First-principles data

compound; symmetry; functional; reciprocal of the direction-averaged inverse hole effective mass [mₑ]
Li₄HfS₄; I4̄2m; TASK; 1.675